Calculated properties

We ran AM05 on HgPtF₆ (space group R3̄, rhombohedral) and found that its conventional cell volume (hexagonal axes) is 356.2 Å³ and its number of formula units Z is 3.
We ran r²SCAN on tantalum pentoxide (space group Cmcm, orthorhombic) and found that its unit cell volume (28 atoms) is 393.1 Å³.
When LaZn3Si (space group I4mm) is calculated with r²SCAN, the cell volume is 187.5 Å³ and the number of formula units Z is 2.
We ran r²SCAN+rVV10 on Tl2ZnF8 (space group C2/m) and found that its unit cell volume (Z = 2) is 285.8 Å³ and its volume per atom is 12.99 Å³.
When Y₆Pd₅Au (space group Immm, orthorhombic) is calculated with r²SCAN, the unit cell volume is 520.3 Å³, the number of formula units Z is 2 and the volume per atom is 21.68 Å³.
When HfSn₃S₈ (space group I4̄2m, tetragonal) is calculated with r²SCAN, the unit cell volume (Z = 2) is 522.7 Å³ and the volume per atom is 21.78 Å³.
When Ca₂Pd₂Mg (space group Immm, orthorhombic) is calculated with PET-OMAD-S (machine-learned potential), the unit cell volume is 220.4 Å³ and the number of atoms in the cell is 10.
When Mn₂Al₂Si (space group P3̄m1, trigonal) is calculated with PBEsol, the cell volume V (5 atoms) is 69.13 Å³.
When Zn₁₅InGe₁₅BiSb₃₂ (space group P1, triclinic) is calculated with HSEsol, the volume of the conventional unit cell (Z = 1) is 1828 Å³.
We ran PET-OMat-S (machine-learned potential) on Pt₃Ni₄ (space group R3, rhombohedral) and found that its volume of the unit cell (hexagonal axes, Z = 3) is 274.1 Å³.
When TlAgReCl₆ (space group P3̄1c, trigonal) is calculated with r²SCAN+rVV10, the volume of the unit cell is 506.7 Å³ and the number of atoms in the cell is 18.
When KRuO₃ (space group P2₁/c, monoclinic) is calculated with HSE06, the volume of the unit cell (20 atoms) is 403.7 Å³.
When L10 ZnPt is calculated with HSE06, the unit cell volume is 28.57 Å³ and the number of formula units Z is 1.
When LuCo₃B₂ (space group P6/mmm, hexagonal) is calculated with PBE, the volume of the conventional unit cell is 63.84 Å³, the number of atoms in the cell is 6 and the volume per atom is 10.64 Å³.
We ran r²SCAN on Ba3Nb4O12 (space group Im-3m) and found that its cell volume (Z = 2) is 532.0 Å³.
When ordered Sc₀.₁₂₅Al₀.₈₇₅N (space group Cm, monoclinic) is calculated with r²SCAN+rVV10, the unit cell volume (32 atoms) is 346.6 Å³ and the volume per atom is 10.83 Å³.
We ran r²SCAN+U on ZrTiVO₆ (space group P2₁/c, monoclinic) and found that its volume of the conventional unit cell is 825.1 Å³ and its number of atoms in the cell is 72.
We ran HSE06 on Hf₃ZrMn₂GaSb₂ (space group Amm2, orthorhombic) (remark: not the ground state) and found that its conventional cell volume is 385.4 Å³ and its number of formula units Z is 2.
We ran PBE on Pd₂CoNiTi₂Si₂ (space group Pm, monoclinic) and found that its conventional cell volume is 110.2 Å³ and its number of atoms in the cell is 8.
We ran r²SCAN+U on CaMn(PO4)2 (space group C2/m) and found that its unit cell volume is 277.2 Å³ and its number of formula units Z is 2.
When Tl₂PbSnTe₄ (space group I4̄2m, tetragonal) is calculated with r²SCAN+rVV10, the unit-cell volume (Z = 2) is 544.3 Å³.
When Mg₂Ga₂O₅ (space group Pmma, orthorhombic) is calculated with r²SCAN, the cell volume V (72 atoms) is 716.4 Å³ and the volume per atom is 9.950 Å³.
When YHfNi₂ (space group P4/mmm, tetragonal) is calculated with r²SCAN, the cell volume V is 70.00 Å³, the number of formula units Z is 1 and the volume per atom is 17.50 Å³.
When CdI₃ (space group C2, monoclinic) is calculated with PBEsol, the conventional cell volume is 685.5 Å³ and the number of atoms in the cell is 16.